Computed values

## fcc palladium
PBEsol results
unit cell volume (4 atoms): 58.34 Å³

## Zr2TiCu (P4/mmm)
LDA results
conventional cell volume (Z = 1): 70.16 Å³
volume per atom: 17.54 Å³

## LaAuAl$_6$ (P4/mmm)
r2SCAN results
unit cell volume (Z = 1): 160.7 Å³
volume per atom: 20.09 Å³

## Cu$_2$ZnSnS$_4$ (copper zinc tin sulphide) (Pmn2$_1$)
r2SCAN results
unit cell volume: 317.1 Å³
number of atoms in the cell: 16
volume per atom: 19.82 Å³

## TaSe$_2$ (tantalum(IV) selenide) (P6$_3$/mmc)
PBE+D3(BJ) results
cell volume V: 128.9 Å³
number of atoms in the cell: 6
volume per atom: 21.49 Å³

## ordered TiIn$_{0.2}$Ga$_{0.8}$ (P4/mmm)
r2SCAN results
unit cell volume (10 atoms): 161.4 Å³
volume per atom: 16.14 Å³

## BaCaCu$_2$P$_2$ (P$\bar{3}$m1)
LDA results
cell volume: 117.1 Å³
number of formula units Z: 1

## Ti$_3$AlTe$_6$ (R$\bar{3}$)
PBEsol results
cell volume V (hexagonal axes): 724.9 Å³
number of atoms in the cell: 30

## Cs3 I12 In2 Li2 Rb1 (No. 160)
PBEsol results
cell volume V (hexagonal axes, 60 atoms): 2399 Å³

## spinel cadmium selenochromite (Fd$\bar{3}$m)
MACE-MPA-0 (machine-learned potential) results
unit-cell volume (56 atoms): 1297 Å³

## YBi$_2$Te (P4/nmm)
r²SCAN+rVV10 results
volume of the conventional unit cell: 249.4 Å³
number of atoms in the cell: 8

## LiLaGeS$_4$ (Ama2)
r²SCAN+rVV10 results
unit-cell volume: 623.8 Å³
number of formula units Z: 4

## Sn$_2$SbTe$_2$ (I4/m)
r2SCAN results
cell volume (20 atoms): 633.0 Å³

## BiAsO$_3$ (P4$_1$)
PBEsol results
conventional cell volume: 286.2 Å³
number of atoms in the cell: 20

## Rb$_2$GeS$_3$ (C2/m)
MACE-MPA-0+D3(BJ) (machine-learned potential) results
unit-cell volume (24 atoms): 731.3 Å³
volume per atom: 30.47 Å³

## Y$_3$C (Immm)
optB86b-vdW results
cell volume V: 199.0 Å³
number of atoms in the cell: 8